Calculated properties

crystal & space group & theory & result \\
\hline
In2Sc & I41/amd, #141 & r2SCAN meta-GGA & states at the Fermi level per eV per atom of its element (Sc 3d) 0.96; states at the Fermi level per eV per atom of its element (In 5s) 0.047; states at the Fermi level per eV per atom of its element (In 5p) 0.28 \\
Sr4Cd & Pm-3m & DFT (PBEsol) & lowest optical phonon at the zone centre (negative if imaginary) 21.52 cm⁻¹; electron-phonon coupling constant λ 0.536; electrons' mean free path at 300 K 4.333 nm \\
cesium strontium trifluoride & R-3c, #167 & r2SCAN meta-GGA & distance to the next valence band 0.00 eV \\
Ru4Sc5Y & P4/mmm, #123 & r2SCAN meta-GGA & states at the Fermi level per eV per atom of its element (Y 4d) 1.52; states at the Fermi level per eV per atom of its element (Sc 3d) 0.50; states at the Fermi level per eV per atom of its element (Ru 4d) 0.36 \\